Calculated properties

Crystal; Space group; Method; Result
MnO4Yb; No. 141; r²SCAN+U; "Yb 5d partial density of states at the Fermi level per eV per Yb atom 0.009; Yb 4f partial density of states at the Fermi level per eV per Yb atom 1.01; Mn 3d partial density of states at the Fermi level per eV per Mn atom 0.15; O 2p partial density of states at the Fermi level per eV per O atom 0.097"
In9SnY2; No. 123; r2SCAN; "Y 4d partial density of states at the Fermi level per eV per Y atom 0.61; In 5s partial density of states at the Fermi level per eV per In atom 0.11; In 5p partial density of states at the Fermi level per eV per In atom 0.28; Sn 5s partial density of states at the Fermi level per eV per Sn atom 0.073; Sn 5p partial density of states at the Fermi level per eV per Sn atom 0.42"
Y5TiN6; C2/m; r2SCAN; "Y 4d partial density of states at the Fermi level per eV per Y atom 0.18; Ti 3d partial density of states at the Fermi level per eV per Ti atom 0.58; N 2p partial density of states at the Fermi level per eV per N atom 0.051"
PPd2Sn; No. 62; r2SCAN; "Pd 4d partial density of states at the Fermi level per eV per Pd atom 0.17; Sn 5s partial density of states at the Fermi level per eV per Sn atom 0.047; Sn 5p partial density of states at the Fermi level per eV per Sn atom 0.27; P 3p partial density of states at the Fermi level per eV per P atom 0.32"
La4NiRh; No. 11; r2SCAN; "La 5d partial density of states at the Fermi level per eV per La atom 1.15; La 4f partial density of states at the Fermi level per eV per La atom 0.11; Ni 3d partial density of states at the Fermi level per eV per Ni atom 0.33; Rh 4d partial density of states at the Fermi level per eV per Rh atom 0.29"
Ag6AlMg12; No. 148; r2SCAN; "Ag 4d partial density of states at the Fermi level per eV per Ag atom 0.024; Al 3p partial density of states at the Fermi level per eV per Al atom 0.52"
CoS6Ti3; No. 163; r2SCAN; "Co 3d partial density of states at the Fermi level per eV per Co atom 0.33; Ti 3d partial density of states at the Fermi level per eV per Ti atom 0.93; S 3p partial density of states at the Fermi level per eV per S atom 0.087"
In7Sn3; No. 12; r2SCAN; "In 5s partial density of states at the Fermi level per eV per In atom 0.11; In 5p partial density of states at the Fermi level per eV per In atom 0.29; Sn 5s partial density of states at the Fermi level per eV per Sn atom 0.071; Sn 5p partial density of states at the Fermi level per eV per Sn atom 0.34"
BaIrZn3; No. 221; r2SCAN; "Ba 5d partial density of states at the Fermi level per eV per Ba atom 0.83; Ir 5d partial density of states at the Fermi level per eV per Ir atom 0.28; Zn 3d partial density of states at the Fermi level per eV per Zn atom 0.012"
Co2Sc8Sn; No. 12; r2SCAN; "Sc 3d partial density of states at the Fermi level per eV per Sc atom 0.74; Co 3d partial density of states at the Fermi level per eV per Co atom 0.38; Sn 5s partial density of states at the Fermi level per eV per Sn atom 0.022; Sn 5p partial density of states at the Fermi level per eV per Sn atom 0.14"
ITe2W; No. 59; r²SCAN+rVV10; "W 5d partial density of states at the Fermi level per eV per W atom 0.30; Te 5s partial density of states at the Fermi level per eV per Te atom 0.003; Te 5p partial density of states at the Fermi level per eV per Te atom 0.23; I 5p partial density of states at the Fermi level per eV per I atom 0.61"
Sr2Ir4GeSb3; P-4m2; r2SCAN; "Sr 4d partial density of states at the Fermi level per eV per Sr atom 0.36; Ir 5d partial density of states at the Fermi level per eV per Ir atom 0.41; Ge 4s partial density of states at the Fermi level per eV per Ge atom 0.028; Ge 4p partial density of states at the Fermi level per eV per Ge atom 0.38; Sb 5s partial density of states at the Fermi level per eV per Sb atom 0.021; Sb 5p partial density of states at the Fermi level per eV per Sb atom 0.28"
In3Rh; No. 63; r2SCAN; "Rh 4d partial density of states at the Fermi level per eV per Rh atom 0.34; In 5s partial density of states at the Fermi level per eV per In atom 0.054; In 5p partial density of states at the Fermi level per eV per In atom 0.24"
Mg2AgAl; Cmcm; r2SCAN; "Ag 4d partial density of states at the Fermi level per eV per Ag atom 0.036; Al 3p partial density of states at the Fermi level per eV per Al atom 0.38"
AgGe4Pd3Y2; No. 115; r2SCAN; "Y 4d partial density of states at the Fermi level per eV per Y atom 0.53; Pd 4d partial density of states at the Fermi level per eV per Pd atom 0.23; Ag 4d partial density of states at the Fermi level per eV per Ag atom 0.092; Ge 4s partial density of states at the Fermi level per eV per Ge atom 0.060; Ge 4p partial density of states at the Fermi level per eV per Ge atom 0.37"
AlAu3Ca4; No. 25; r2SCAN; "Ca 3d partial density of states at the Fermi level per eV per Ca atom 0.51; Au 5d partial density of states at the Fermi level per eV per Au atom 0.051; Al 3p partial density of states at the Fermi level per eV per Al atom 1.05"
MnNi5Pt6; No. 65; r2SCAN; "Mn 3d partial density of states at the Fermi level per eV per Mn atom 0.27; Ni 3d partial density of states at the Fermi level per eV per Ni atom 1.24; Pt 5d partial density of states at the Fermi level per eV per Pt atom 0.50"
Yb4Ni13C4; Cmmm; r2SCAN; "Yb 5d partial density of states at the Fermi level per eV per Yb atom 0.26; Yb 4f partial density of states at the Fermi level per eV per Yb atom 3.88; Ni 3d partial density of states at the Fermi level per eV per Ni atom 0.58; C 2p partial density of states at the Fermi level per eV per C atom 0.21"
CFeGaY2; No. 123; r2SCAN; "Y 4d partial density of states at the Fermi level per eV per Y atom 0.45; Fe 3d partial density of states at the Fermi level per eV per Fe atom 0.41; Ga 4s partial density of states at the Fermi level per eV per Ga atom 0.021; Ga 4p partial density of states at the Fermi level per eV per Ga atom 0.47; C 2p partial density of states at the Fermi level per eV per C atom 0.18"
Ba2GaSi; No. 38; r2SCAN; "Ba 5d partial density of states at the Fermi level per eV per Ba atom 0.52; Ga 4s partial density of states at the Fermi level per eV per Ga atom 0.018; Ga 4p partial density of states at the Fermi level per eV per Ga atom 0.59; Si 3p partial density of states at the Fermi level per eV per Si atom 0.16"
Ba2RhZn6; No. 164; r2SCAN; "Ba 5d partial density of states at the Fermi level per eV per Ba atom 0.89; Rh 4d partial density of states at the Fermi level per eV per Rh atom 0.40; Zn 3d partial density of states at the Fermi level per eV per Zn atom 0.007"
Cr2IrNi6; No. 69; r2SCAN; "Cr 3d partial density of states at the Fermi level per eV per Cr atom 1.07; Ni 3d partial density of states at the Fermi level per eV per Ni atom 1.18; Ir 5d partial density of states at the Fermi level per eV per Ir atom 1.37"
AsBa2Bi2In2; No. 12; r²SCAN+rVV10; As 4p partial density of states at the Fermi level per eV per As atom 0.11
Sr2PdCmO6; No. 14; r2SCAN; "Sr 4d partial density of states at the Fermi level per eV per Sr atom 0.017; Pd 4d partial density of states at the Fermi level per eV per Pd atom 0.34; Cm 6d partial density of states at the Fermi level per eV per Cm atom 0.015; Cm 5f partial density of states at the Fermi level per eV per Cm atom 1.57; O 2p partial density of states at the Fermi level per eV per O atom 0.31"